Computed values

crystal  symmetry  method  result
rock-salt RbF  Fm-3m  HSE06  conventional cell volume 184.2 Å³; number of atoms in the cell 8
monoclinic Sc₂Br₃  C2/m, no. 12  r²SCAN  unit cell volume 592.2 Å³; number of atoms in the cell 20
AgNiO2  Cm  r²SCAN  cell volume V (Z = 12) 582.7 Å³; volume per atom 12.14 Å³
cubic Sn₅Ru₃Sc₂  I4̄3m, no. 217  r²SCAN  volume of the unit cell 810.4 Å³; number of formula units Z 4
rutile SnO₂  -  RPBE  unit cell volume (6 atoms) 77.28 Å³
rhombohedral MnZnF₆  R3̄, no. 148  r2SCAN+rVV10  unit cell volume (hexagonal axes) 269.8 Å³; number of atoms in the cell 24; volume per atom 11.24 Å³
monoclinic MoO₂  -  revPBE+D3  volume of the conventional unit cell (Z = 4) 131.8 Å³
Sr3MgPd  Cm  r²SCAN  conventional cell volume (20 atoms) 775.2 Å³
Ti5Ru6  Immm  PET-OMAD-S (machine-learned potential)  cell volume V 323.2 Å³; number of atoms in the cell 22
PtRh2O4  P42/mmc  r²SCAN  volume of the unit cell (14 atoms) 170.9 Å³; volume per atom 12.21 Å³
orthorhombic Sn₈PdNi  C222, no. 21  r²SCAN  unit cell volume 467.6 Å³; number of atoms in the cell 20; volume per atom 23.38 Å³
orthorhombic ordered GaP₀.₇₅As₀.₂₅  Amm2, no. 38  r²SCAN  cell volume V 333.5 Å³; number of atoms in the cell 16
orthorhombic Rb₂P₃N₃  Fmmm, no. 69  PBEsol  unit-cell volume (32 atoms) 761.0 Å³
triclinic C₁₄H₁₅N₃  P1̄, no. 2  r2SCAN+rVV10  unit cell volume (Z = 2) 573.4 Å³; volume per atom 8.960 Å³
rhombohedral Zn₂Be₃Rh  R3̄m, no. 166  r²SCAN  unit-cell volume (hexagonal axes) 199.6 Å³; number of atoms in the cell 18
tetragonal GaPd₂Y₅  I4/mcm, no. 140  r²SCAN  unit-cell volume (32 atoms) 801.9 Å³